Crystal  Space group  Case  Functional  Remark  Result
famatinite-type Cu3AsSe4  -  Ca on the Cu site (Ca_Cu) (site 1 of 2), 1 in 12  r2SCAN meta-GGA  -  lattice parameter a 5.703 angstrom; unit-cell parameter c 10.99 angstrom; average distance from the dopant site to its 4 nearest neighbors 2.792 angstrom; atomic volume change ΔΩ/Ω0 4.239 %
Mg5PtZn4  P4/mmm  neutral Zn vacancy (8-fold site), 40-atom cell  OFR2  -  DOS near EF (about ±0.4 eV) 0.311 states/eV per atom
Cs3TlNi2F9  P-3m1, #164  -  r2SCAN+U  -  effective mass of conduction electrons within the a–b plane 0.53 m_e; c-axis electron effective mass 7.0 m_e
CoCu5  P2/m, #10  on the lattice of AlCu5  optB88-vdW+SOC  -  DOS near EF (about ±0.2 eV) 0.621 states/eV per atom; maximum spin magnetic moment on a single atom 1.269 μ_B; largest single-atom μ_orb (magnitude) 0.089 μ_B
alpha-quartz-type BAsO4  -  N on the O site (N_O), site 6c at 0.13 0.72 0.29  r2SCAN with HSE06 band edges  -  (+1/0) charge transition level above the VBM 1.37 eV; (+1/0) charge transition level below the CBM 5.20 eV; (0/−1) charge transition level above the VBM 3.34 eV; (0/−1) charge transition level below the CBM 3.23 eV
V2CrMo3Mn6  I4mm, #107  -  MGGAC  -  DOS near EF (about ±0.4 eV) 0.916 states/eV per atom
Nb2NiAl3  P63/mmc, #194  -  vdW-DF-cx  -  E_form -0.49 eV atom⁻¹
Sc2N  P63mc  -  r2SCAN meta-GGA  -  TN 213 K; MFA critical temperature Tc 287 K; Weiss temperature 238 K; magnon bandwidth W 528 meV
PtTe  R-3m, #166  -  SCAN  -  longitudinal wave velocity vl 2.85 km s⁻¹; transverse sound velocity vt 1.54 km s⁻¹; ΘD 173 K
ScMnCo4  F-43m, #216  -  r2SCAN meta-GGA  -  unscreened Drude plasma frequency ħω_p 4.44 eV; lowest-energy plasmon 9.52 eV; −Re(ε)/Im(ε) at a wavelength of 633 nm 0.41; total solar absorptance of an opaque surface 36 %; VLT (10 nm film) 22 %; absorptive part ε2 of the interband dielectric function averaged from 800 to 2500 nm 46
HfZr2O3  P-62m, #189  -  r2SCAN meta-GGA  -  E_form -2.86 eV atom⁻¹
Ba2InSbSe5  Cmc21, #36  Te on the Sb site (Te_Sb), in the growth that favours it most  r2SCAN+rVV10 with HSE06 band edges  further charges may be stable; By its imaginary polar vibration the perfect crystal would distort at 0 K, and these numbers are for the undistorted form  formation energy at the VBM for charge state +1 -0.34 eV; formation energy at the VBM for charge state 0 0.62 eV; formation energy at the VBM for charge state -1 1.41 eV
YSc2P3  Immm, #71  -  r2SCAN meta-GGA  -  L* 69; CIELAB a* 1; b* 1; CIELAB chroma C* 1
Ba2Cu2NiF12  P-1  -  r2SCAN+U  -  absolute value of the nuclear quadrupole coupling constant of copper 22.3 MHz; highest pure quadrupole resonance frequency of copper 11.2 MHz; EFG tensor eigenvalue Vzz for Ni -5.23 ×10²¹ V/m²; EFG asymmetry parameter η at the Ni site 0.18; absolute value of the nuclear quadrupole coupling constant of nickel 20.5 MHz; highest pure quadrupole resonance frequency of nickel 10.3 MHz
ScWN3  R3c, #161  vacancy on the Sc sublattice (V_Sc)  r2SCAN with HSE06 band edges  further charges may be stable  (+3/−3) charge transition level above the VBM 1.45 eV; (+3/−3) charge transition level below the CBM 0.99 eV
Ga2Mo3O12  P2/c, #13  -  r2SCAN+U  -  modulus of rigidity (G) 51 GPa; modulus of elasticity 136 GPa
ScNi2Ir  P4/mmm, #123  -  r2SCAN with spin–orbit coupling  -  Ni orbital magnetic moment (spin quantization axis along c) 0.034 μ_B
YMo2B6  P6/mmm  -  MACE-MPA-0 (machine-learned potential)  -  lowest zone-center optical phonon frequency (negative if imaginary) 60.50 cm⁻¹
MgInGa6  Pmm2, #25  -  r2SCAN meta-GGA  -  atomic volume 19.8 A^3/atom
CH3CsN2O  P212121  holes  r2SCAN with spin–orbit coupling  The holes are so heavy that they may hop rather than move in bands, which the calculation assumes  maximum S²σ/τ at 300 K 5.0 ×10¹⁰ W/(m K² s); maximum S²σ/τ at 600 K 5.3 ×10¹⁰ W/(m K² s); maximum S²σ/τ at 900 K 4.3 ×10¹⁰ W/(m K² s)
CuBSeS  I212121, #24  -  r2SCAN with spin–orbit coupling  -  Seebeck coefficient Sa of the undoped material at 900 K -487 μV/K; b-axis Seebeck coefficient αb (undoped, T = 900 K) -543 μV/K; intrinsic Seebeck coefficient along the c axis at 900 K -640 μV/K
CaYZn10  Pmmm  -  r2SCAN meta-GGA  -  reflectance at 450 nm 60 %; reflectance at 550 nm 57 %; reflectance at 633 nm 57 %; reflectance at 650 nm 56 %
Ti4Mo2Si5  Ibam  -  r2SCAN meta-GGA  -  elastic constant C44 117 GPa; elastic constant C55 133 GPa; elastic constant C66 124 GPa
Cu4TiSe4  I-42m, #121  at 300 K  r2SCAN meta-GGA  -  a-axis lattice thermal conductivity of a single 100 nm grain 1.7 W m-1 K-1; single-grain lattice thermal conductivity κl (b axis, 100 nm grain) 1.7 W m-1 K-1; intragranular κ_lat along the c axis (grain size 100 nm) 1.3 W m-1 K-1
CrRuAl3  P4/nmm  -  r2SCAN meta-GGA  -  atomic volume 13.8 A^3/atom
Zn4Se3S  P-43m, #215  (110) surface, terminated by Zn2SeS over Zn2Se2, from the bulk band edges  HSE06 hybrid DFT  -  surface ionization potential (IP) 6.34 eV
Ta2NbMoC3  R3m  Mn substituting for Ta (3-fold site), 1 in 8  HSE06 hybrid DFT  -  DOS near EF (about ±0.4 eV) 0.242 states/eV per atom; spin polarisation in the vicinity of the Fermi level 2.33 %; net μ_spin per cell 4.168 μ_B; maximum spin magnetic moment on a single atom 3.868 μ_B
SrHfF6  P21/c, #14  -  r2SCAN meta-GGA  -  rms vibrational amplitude of strontium along a single axis at T = 298 K 0.108 angstrom; rms vibrational amplitude of hafnium along a single axis at T = 298 K 0.095 angstrom; rms vibrational amplitude of fluorine along a single axis at T = 298 K 0.152 angstrom
Zn4O(AsO4)2  P21/c, #14  Li on the Zn site (Li_Zn), site 4e at 0.02 0.19 0.01, in the growth that favours it most  r2SCAN with HSE06 band edges  further charges may be stable  formation energy at the VBM for charge state -1 3.06 eV
Yb5Re2O12  C2/m, #12  -  r2SCAN meta-GGA  -  EFG tensor eigenvalue Vzz for Re 31.5 ×10²¹ V/m²; EFG asymmetry parameter η at the Re site 0.53; absolute value of the nuclear quadrupole coupling constant of rhenium 1475 MHz; highest pure quadrupole resonance frequency of rhenium 422 MHz
ZnGeF6  R-3  -  r2SCAN meta-GGA  -  constant-volume specific heat (Cv, 298 K) 0.638 J/g·K
AgZn2GaO4  I-42m, #121  vacancy on the Ag sublattice (V_Ag), in equilibrium with the phases into which the crystal would decompose  r2SCAN with HSE06 band edges  further charges may be stable  ΔHf (EF = E_VBM + Eg/2) 1.09 eV